Calculated properties

EuOs2P2 (space group I4/mmm) by PBEsol -> ρa(300 K) 24 μΩ cm, resistivity ρc at T = 300 K 10 μΩ cm
HfPdGa (space group P-62c) by PBEsol + SOC -> ρa(300 K) 590 μΩ cm, resistivity ρc at T = 300 K 94 μΩ cm
FeNiPt4 (space group Cmmm) by PBEsol -> ρa(300 K) 4.1 μΩ cm, 300 K resistivity in the b direction 5.7 μΩ cm, resistivity ρc at T = 300 K 4.7 μΩ cm
Fe3Co4Ge2 (space group P-3m1) by PBEsol -> ρa(300 K) 7.7 μΩ cm, resistivity ρc at T = 300 K 13 μΩ cm